Computed values

tetragonal Al4Au3IrLa2 (#115) / DFT-r2SCAN / volume of the unit cell 202.4 Å³ / number of formula units Z 1 / volume per atom 20.24 Å³
rock-salt hafnium nitride / revTPSS / unit cell volume 92.48 Å³ / number of formula units Z 4 / volume per atom 11.56 Å³
cubic hafnium oxide / DFT-r2SCAN / unit cell volume (12 atoms) 127.5 Å³
orthorhombic Bi2Mg (#63) / r2SCAN+rVV10 / unit cell volume (12 atoms) 350.5 Å³
monoclinic Mo2SSe3 (#8) / rev-vdW-DF2 / cell volume 494.8 Å³ / number of formula units Z 4 / volume per atom 20.62 Å³
monoclinic Ir5Ta (#12) / PET-OMAD-S (machine-learned potential) / volume of the unit cell 174.1 Å³ / number of formula units Z 2 / volume per atom 14.51 Å³
Ba2PdH4 (I4/mmm) / SevenNet-0 (machine-learned potential) / cell volume (14 atoms) 264.3 Å³
tetragonal AuPtTi (#129) / PET-MAD-S 1.6 (machine-learned potential) / cell volume V 97.92 Å³ / number of formula units Z 2
2H delafossite cuprous chromite / rigid-ion Morse (force field) / cell volume V 89.82 Å³ / number of formula units Z 2
monoclinic iridium (#12) / DFT-r2SCAN / unit-cell volume 1517 Å³ / number of atoms in the cell 104
tetragonal ytterbium phosphate (#141) / DFT-PBEsol / volume of the conventional unit cell 279.4 Å³ / number of atoms in the cell 24
monoclinic antimony phosphate (#8) / DFT-HSE06 / cell volume V (12 atoms) 176.6 Å³
Ti3Ta2C4 (P-3m1) / DFT-r2SCAN / unit cell volume (Z = 1) 102.4 Å³
Ba6AuP (P-31c) / DFT-r2SCAN / unit-cell volume 852.6 Å³ / number of atoms in the cell 16
CuAu-ordered copper gallium diselenide / DFT-r2SCAN / volume of the conventional unit cell 87.12 Å³ / number of atoms in the cell 4
orthorhombic CoFeMnSi6 (#25) / DFT-r2SCAN / unit-cell volume (Z = 1) 111.8 Å³
C13H10BrNO2 (P-1) / r2SCAN+rVV10 / unit cell volume (54 atoms) 549.7 Å³
hexagonal GaInSc2S6 (#187) / DFT-PBEsol / unit-cell volume (10 atoms) 215.9 Å³
Ba3Ti2SnO9 (Pmm2) / MACE-MPA-0+D3(BJ) (machine-learned potential) / conventional cell volume 202.2 Å³ / number of atoms in the cell 15
cubic CdZn3Te4 (#215) / DFT-PBE / unit cell volume 247.0 Å³ / number of formula units Z 1
rhombohedral Al4Rh3 (#166) / SevenNet-l3i5 (machine-learned potential) / unit-cell volume (hexagonal axes, 21 atoms) 315.1 Å³
monoclinic InKS2 (#15) / r2SCAN0 / cell volume (Z = 16) 1799 Å³
rhombohedral Ga2In2As3Sb (#160) / PET-OMAD-S (machine-learned potential) / unit-cell volume (hexagonal axes) 647.2 Å³ / number of atoms in the cell 24
orthorhombic CoWHf2B4 (#71) / DFT-PBE / conventional cell volume 188.5 Å³ / number of formula units Z 2